Calculated properties

Compound	Space group	Case	Functional	Remark	Result
Cr3AmB4O12	#5	-	r2SCAN+U	-	size of the spin moment per chromium atom with spin-orbit interaction included 2.43 Bohr magnetons; size of the spin moment per americium atom with spin-orbit interaction included 5.32 Bohr magnetons; total spin magnetic moment with spin-orbit coupling 14.84 μB per formula unit
NiZrP	#187	-	DFT (PBEsol)	-	bulk modulus B 189 GPa
Tl5Sr3	#63	-	r2SCAN meta-GGA	-	nearest-neighbour Tl–Tl distance 3.15 Å; NN Sr–Tl separation 3.37 Å
non-crystalline Si0.45Y0.35B0.2O0.69N0.69	-	-	r2SCAN+rVV10	a learned potential made the glass	vibrational specific heat (harmonic, T = 100 K) 0.198 J/(g K); vibrational specific heat (harmonic, T = 150 K) 0.313 J/(g K); vibrational specific heat (harmonic, T = 200 K) 0.410 J/(g K); vibrational specific heat (harmonic, T = 250 K) 0.491 J/(g K); vibrational specific heat (harmonic, T = 300 K) 0.557 J/(g K); vibrational specific heat (harmonic, T = 400 K) 0.654 J/(g K)
SnThI6	#163	-	r2SCAN+rVV10 and r2SCAN	-	Fröhlich coupling constant α for electrons 3.12; polaron binding energy for electrons 55 meV; polaron mass for electrons 1.6 m0; Fröhlich α (holes) 2.28; E_bind of the hole polaron 39 meV; hole polaron effective mass 0.65 m0
ordered Mg0.25Zn0.75O	#31	electrons as charge carriers	r2SCAN with spin–orbit coupling	-	Seebeck coefficient at 300 K and a carrier concentration of 1e+18 cm⁻³ -322 μV/K; Seebeck coefficient at 300 K and a carrier concentration of 1e+19 cm⁻³ -143 μV/K; Seebeck coefficient at 300 K and a carrier concentration of 1e+20 cm⁻³ -39 μV/K
AgAuO2	C2/m	-	r2SCAN+rVV10	-	formation energy per atom -0.2 eV atom⁻¹
ZnRh9W2	#123	Pd-on-Rh substitution (site 4 of 4), 5.56% Pd	r2SCAN+SOC	-	DOS within ~0.4 eV of EF 0.727 states/eV per atom